First-principles data

DFT (r2SCAN) predicts that Tb4Ir7Ge6 (space group Im-3m) has a shear modulus G of 104 GPa, an elastic modulus of 260 GPa, a Poisson's ratio of 0.25, a D_calc of 13.7 g/cc, a K of 172 GPa and a universal anisotropy of 0.06. DFT (r2SCAN) predicts that SrZrPt2Zn2 (space group P-3m1) has a shear modulus G of 25.2 GPa, an elastic modulus of 68.8 GPa, a Poisson's ratio of 0.37, a D_calc of 9.35 g/cc, a K of 81.5 GPa and a universal anisotropy of 0.62. DFT (r2SCAN) gives LaPt5 (space group P6/mmm) a shear modulus G of 76.5 GPa, an elastic modulus of 203 GPa, a Poisson's ratio of 0.33, a D_calc of 16.5 g/cc, a K of 194 GPa and a universal anisotropy of 0.11. DFT (r2SCAN) gives Mn3Sb8 (space group C2/c) a shear modulus G of 26 GPa and an elastic modulus of 67 GPa. DFT (r2SCAN) gives Sr2LuNbO6 double perovskite a shear modulus G of 84.0 GPa, an elastic modulus of 213 GPa, a Poisson's ratio of 0.27, a D_calc of 6.50 g/cc, a K of 154 GPa and a universal anisotropy of 0.07. DFT (r2SCAN) predicts that La3Pd4Ge4 (space group Immm) has a shear modulus G of 32 GPa and an elastic modulus of 86 GPa. DFT (r2SCAN) gives Ca2RhCuGa (space group Imm2) a shear modulus G of 30.4 GPa, an elastic modulus of 79.1 GPa, a Poisson's ratio of 0.30, a D_calc of 5.12 g/cc, a K of 64.3 GPa and a universal anisotropy of 0.39. DFT (r2SCAN) gives MnPd6Bi (space group P4/mmm) a shear modulus G of 45 GPa and an elastic modulus of 124 GPa. DFT (r2SCAN) predicts that beta-Mn-type Mo3Al2C has a shear modulus G of 91 GPa and an elastic modulus of 241 GPa. DFT (r2SCAN) gives Y5CuPb3 (space group P63/mcm) a shear modulus G of 39 GPa and an elastic modulus of 96 GPa. DFT (r2SCAN) gives La2Pt4CuGa3 (space group P-4m2) a shear modulus G of 29.5 GPa, an elastic modulus of 82.3 GPa, a Poisson's ratio of 0.39, a D_calc of 11.6 g/cc, a K of 130 GPa and a universal anisotropy of 0.83. DFT (r2SCAN) predicts that IrPt5 (space group Cmmm) has a shear modulus G of 79.2 GPa, an elastic modulus of 218 GPa, a Poisson's ratio of 0.37, a D_calc of 21.4 g/cc, a K of 287 GPa and a universal anisotropy of 0.15. r2SCAN+rVV10 gives SnSeS (space group Pmn21) a shear modulus G of 21.0 GPa, an elastic modulus of 52.0 GPa, a Poisson's ratio of 0.24, a D_calc of 5.12 g/cc, a K of 23.8 GPa and a universal anisotropy of 4.6. r2SCAN+rVV10 predicts that C5H6N2S (space group C2/c) has a shear modulus G of 6.7 GPa, an elastic modulus of 17.4 GPa, a Poisson's ratio of 0.29, a D_calc of 1.50 g/cc, a K of 13.0 GPa and a universal anisotropy of 4.1. DFT (r2SCAN) predicts that BaPdCuAl (space group R3m) has a shear modulus G of 20.8 GPa, an elastic modulus of 55.7 GPa, a Poisson's ratio of 0.34, a D_calc of 5.87 g/cc, a K of 55.9 GPa and a universal anisotropy of 1.7. DFT (r2SCAN) predicts that monoclinic LaTaO4 (space group P21/c) has a shear modulus G of 52 GPa and an elastic modulus of 132 GPa. r2SCAN+rVV10 predicts that Lu(OH)2Br (space group P21/m) has a shear modulus G of 34.1 GPa, an elastic modulus of 85.5 GPa, a Poisson's ratio of 0.25, a D_calc of 6.61 g/cc, a K of 53.3 GPa and a universal anisotropy of 1.2. r2SCAN+rVV10 predicts that Ba8IrZn2 (space group C2/m) has a shear modulus G of 4.4 GPa, an elastic modulus of 11.6 GPa, a Poisson's ratio of 0.33, a D_calc of 4.31 g/cc, a K of 11.0 GPa and a universal anisotropy of 2.7. DFT (r2SCAN) gives Cr5Ga (space group P-3m1) a shear modulus G of 112 GPa and an elastic modulus of 250 GPa. DFT (r2SCAN) predicts that SrScPt (space group P4/nmm) has a shear modulus G of 13.1 GPa, an elastic modulus of 35.6 GPa, a Poisson's ratio of 0.36, a D_calc of 6.69 g/cc, a K of 38.4 GPa and a universal anisotropy of 0.79. DFT (r2SCAN) gives LaCo9Si4 (space group I4/mcm) a shear modulus G of 78 GPa and an elastic modulus of 207 GPa. r2SCAN+rVV10 predicts that C8H9N3O (space group P-1) has a shear modulus G of 6.7 GPa, an elastic modulus of 17.3 GPa, a Poisson's ratio of 0.29, a D_calc of 1.44 g/cc, a K of 12.6 GPa and a universal anisotropy of 6.2. r2SCAN+rVV10 predicts that KZn(CO3)F (space group P-6c2) has a shear modulus G of 23 GPa and an elastic modulus of 61 GPa. DFT (r2SCAN) predicts that Sc2ZrGe3 (space group Cmcm) has a shear modulus G of 67 GPa and an elastic modulus of 166 GPa. r2SCAN+U predicts that orthorhombic β-NaVO(PO4) has a shear modulus G of 58.1 GPa, an elastic modulus of 146 GPa, a Poisson's ratio of 0.26, a D_calc of 3.38 g/cc, a K of 92.0 GPa and a universal anisotropy of 1.1. r2SCAN+U predicts that SrV2O5 (space group Pmmn) has a shear modulus G of 45.6 GPa, an elastic modulus of 113 GPa, a Poisson's ratio of 0.23, a D_calc of 4.19 g/cc, a K of 55.5 GPa and a universal anisotropy of 2.0. DFT (r2SCAN) predicts that ZrNiIn2 (space group Cmcm) has a shear modulus G of 46.9 GPa, an elastic modulus of 124 GPa, a Poisson's ratio of 0.32, a D_calc of 8.40 g/cc, a K of 117 GPa and a universal anisotropy of 2.9. r2SCAN+rVV10 gives C4H6O4 (space group P21/c) a shear modulus G of 13.4 GPa, an elastic modulus of 33.9 GPa, a Poisson's ratio of 0.27, a D_calc of 1.74 g/cc, a K of 17.7 GPa and a universal anisotropy of 8.3. r2SCAN+rVV10 gives SrCd2Br6·8H2O (space group P21212) a shear modulus G of 11.7 GPa, an elastic modulus of 30.6 GPa, a Poisson's ratio of 0.31, a D_calc of 3.59 g/cc, a K of 27.1 GPa and a universal anisotropy of 0.07. DFT (r2SCAN) gives Ba4YPt3O12 (space group C2/m) a shear modulus G of 39.9 GPa, an elastic modulus of 107 GPa, a Poisson's ratio of 0.34, a D_calc of 7.78 g/cc, a K of 108 GPa and a universal anisotropy of 0.80. r2SCAN+U predicts that LaCuO3 (space group P21/c) has a shear modulus G of 23 GPa and an elastic modulus of 64 GPa. DFT (r2SCAN) predicts that CaNb2O3(PO4)2 (space group C2/c) has a shear modulus G of 52.7 GPa, an elastic modulus of 133 GPa, a Poisson's ratio of 0.26, a D_calc of 3.65 g/cc, a K of 89.1 GPa and a universal anisotropy of 0.73.